Simulation summary

Calculations on AlInY2N4 in #156 with PET-OMat-S (machine-learned potential) yield a conventional cell volume of 127.2 Å³ and a number of formula units Z of 1.
With HSE06 hybrid DFT, we obtain for TaCsS4 in #4 a conventional cell volume of 347.3 Å³ and a number of formula units Z of 2.
Calculations on magnesium oxide with DFT (PBEsol) yield a conventional cell volume (8 atoms) of 74.66 Å³ and a volume per atom of 9.333 Å³.
Calculations on TaCu2RbTe4 in #40 with r2SCAN meta-GGA yield a conventional cell volume (Z = 4) of 1028 Å³.
Calculations on In5P4As in #119 with r2SCAN meta-GGA yield a conventional cell volume (20 atoms) of 525.2 Å³.
Calculations on SnCuAg2 in #31 with PET-OMat-S (machine-learned potential) yield a conventional cell volume (8 atoms) of 142.6 Å³ and a volume per atom of 17.83 Å³.
With MACE-MPA-0 (machine-learned potential), we obtain for Ga6As3P2Sb in Cm a conventional cell volume (Z = 2) of 567.5 Å³ and a volume per atom of 23.65 Å³.
Calculations on AgCu4Ca2Ge3 in #115 with r2SCAN meta-GGA yield a conventional cell volume (Z = 1) of 176.0 Å³.
Calculations on In2Te in P-3m1 with r2SCAN+rVV10 yield a conventional cell volume (Z = 2) of 181.1 Å³.
Calculations on dolomite CaMg(CO3)2 in R-3 with HSE06 hybrid DFT yield a conventional cell volume (hexagonal axes) of 322.2 Å³ and a number of atoms in the cell of 30.
Calculations on PbIn in #221 with DFT (PBE) yield a conventional cell volume of 60.18 Å³ and a number of formula units Z of 1.
Calculations on Pd3Rh2 in #166 with r2SCAN+D3(BJ) yield a conventional cell volume (hexagonal axes) of 213.1 Å³, a number of atoms in the cell of 15 and a volume per atom of 14.21 Å³.